Compound & Space group & Theory & Result \\
\hline
SrRh4Bi12 & Im-3 & r2SCAN+rVV10 & real part of the relative permittivity at 633 nm -0.32; imaginary dielectric function ε_2(633 nm) 33 \\
TmNi₂Ge₂ & I4/mmm, tetragonal & DFT (r2SCAN) & imaginary dielectric function ε_2(633 nm) 10 \\
Sn₄BiSbTe₂ & P2/m, monoclinic & r2SCAN+rVV10 & real part of the relative permittivity at 633 nm -20; imaginary dielectric function ε_2(633 nm) 34 \\
Mg2InGa2 & P4/mbm & DFT (r2SCAN) & real part of the relative permittivity at 633 nm -31; imaginary dielectric function ε_2(633 nm) 17 \\
Sc₂NTe & R3̄m, rhombohedral & DFT (r2SCAN) & real part of the relative permittivity at 633 nm 9.9; imaginary dielectric function ε_2(633 nm) 7.9 \\
KCd₄Sb₃ & R3̄m, rhombohedral & r2SCAN+rVV10 & real part of the relative permittivity at 633 nm 15; imaginary dielectric function ε_2(633 nm) 7.4 \\
SrIr₂Al₅ & Immm, orthorhombic & DFT (r2SCAN) & real part of the relative permittivity at 633 nm -8.3; imaginary dielectric function ε_2(633 nm) 12 \\
HfRh₂Ir & P4/mmm, tetragonal & DFT (r2SCAN) & real part of the relative permittivity at 633 nm -7.1; imaginary dielectric function ε_2(633 nm) 24 \\
Cu₈AgAl₄ & Pmm2, orthorhombic & DFT (r2SCAN) & real part of the relative permittivity at 633 nm -9.4; imaginary dielectric function ε_2(633 nm) 19 \\
Pd₅AuTe & P4/mmm, tetragonal & DFT (r2SCAN) & real part of the relative permittivity at 633 nm -7.6; imaginary dielectric function ε_2(633 nm) 20 \\
Bi₂O₂(BO₃) & Cmc2₁, orthorhombic & DFT (r2SCAN) & real part of the relative permittivity at 633 nm 2.6; imaginary dielectric function ε_2(633 nm) 1.6 \\
LuPtIn & P6̄2m, hexagonal & DFT (r2SCAN) & real part of the relative permittivity at 633 nm 5.0; imaginary dielectric function ε_2(633 nm) 17 \\